First-principles data

Crystal	Symmetry	Functional	me* (∥ ab) [mₑ]	Electron effective mass along the c axis [mₑ]
Tl3Mg2SnF9	P-3m1	DFT (r2SCAN)	1.0	0.98